Simulation summary

MgTiPd$_2$ (Fm$\bar{3}$m), using the MgHfPd$_2$ cell parameters; PBEsol+DMFT; electronic heat capacity coefficient γ: 10.816 mJ/(mol K²)
Sc$_2$Ru$_5$ZnSi$_2$ (P4/mbm); r2SCAN; energy above hull: 28 meV/atom; cohesive energy: 5.64 eV/atom; states at Fermi level: 0.57 per eV per atom; unenhanced Sommerfeld coefficient: 13.4 mJ/(mol K²); density: 8.06 g/cm³
ThInH (Cmcm); r2SCAN; energy above hull: 0.0 meV/atom; cohesive energy: 4.11 eV/atom; states at Fermi level: 0.30 per eV per atom; unenhanced Sommerfeld coefficient: 2.10 mJ/(mol K²); density: 9.66 g/cm³; formation energy with spin-orbit coupling: -0.559 eV/atom
Y$_4$Al$_3$ (P6/mmm); r2SCAN; energy above hull: 105 meV/atom; cohesive energy: 4.21 eV/atom; states at Fermi level: 0.71 per eV per atom; unenhanced Sommerfeld coefficient: 11.69 mJ/(mol K²); density: 4.23 g/cm³